* 1T-germanium(II) iodide: Boltzmann equation in r2SCAN+rVV10 mean width of the phonons, as a share of their frequency, at 300 K by the Boltzmann equation in r2SCAN 13.76 %